DFT results

Cl6CsInNa2 in R3 by HISS -> frequency of the lowest Γ-point optical mode (negative values denote imaginary frequencies) 30.19 cm^-1
CaHfO8V2 in I-4m2, (100) face, 3.5 Å thick layer by HSE06 hybrid DFT -> conduction band minimum below the vacuum level 3.83 eV
Na6PbBr8 in Fm-3m by r2SCAN+rVV10 shifted to the HSE06 gap -> photon energy hν at the 10 per micron onset of direct absorption 4.83 eV, α_dir(589 nm) 0.00 per μm, photovoltaic efficiency limit of a 0.5 μm film from direct optical transitions 0.0 %
Cu3Ge2Mg2 in C2/m by r2SCAN meta-GGA -> width of the hyperbolic frequency range 0.00 eV, average interband dielectric loss factor ε″ over the 800–2500 nm band 35
Sc4NiGe3 in Pmm2 by r2SCAN meta-GGA -> number of 4p electrons per germanium atom in filled states 3.2, normalized first moment of the occupied Ge 4p projected density of states about E_F -2.92 eV
YZn3Ga4 in P4/mmm by r2SCAN meta-GGA -> ΔH_f -0.28 eV per atom
Cu2O3Sr in Cmmm, neutral missing strontium atom (V_Sr), Sr-rich by r2SCAN meta-GGA -> formation enthalpy 7.28 eV
FeRh5Ti2 in Pbam by r2SCAN meta-GGA -> ΔH_f -0.64 eV per atom
Na2TlW2Mo2O12 in Pmma by r2SCAN meta-GGA -> lowest plasma energy E_p over electric-field directions 4.48 eV, second-highest principal plasma energy divided by the highest 0.98, solar absorption efficiency of a flat surface 52 %, visible light transmittance of a film 200 nm thick 12 %, plasmonic quality factor −ε_1/ε_2 at 555 nm 0.00, power reflection coefficient at 555 nm 5 %
Ba6Te5Se in C2/m by r2SCAN+rVV10 -> number of 4p electrons per selenium atom in filled states 5.5, DOS-weighted average of E − E_VBM over occupied Se 4p states -1.19 eV
Mn3SnTa2 in P63/mmc by r2SCAN with spin–orbit coupling -> tantalum orbital moment m_orb for S ∥ c -0.012 μB, manganese orbital moment m_orb for S ∥ c -0.003 μB
CaO5Ti2 in Cmcm, (041) face by r2SCAN meta-GGA -> surface energy per unit area 0.96 J/m^2
BaGaPdPt in R3m by r2SCAN meta-GGA -> color coordinate L* 75, a* 2, b* coordinate in CIELAB colour space 5, CIELAB chroma C* 5
Zr4C2SbP in P-6m2 by r2SCAN meta-GGA -> C-site V_zz 0.16 ×10²¹ V/m², asymmetry parameter η of the C EFG tensor 0.00, Sb-site V_zz -25.0 ×10²¹ V/m², asymmetry parameter η of the Sb EFG tensor 0.00, magnitude of C_Q(Sb) 328 MHz, highest nuclear quadrupole resonance frequency of antimony 98.5 MHz
SrFeCmRuO6 in Pc by r2SCAN+U -> ΔE_hull 20 meV per atom, density 8.11 g cm⁻³, total magnetization 0.00 μB per formula unit, formation energy with SOC -2.406 eV per atom
Cd5Sc4Ti in P4/mmm by rMS-RPBEl -> net spin moment 0.13 μB/atom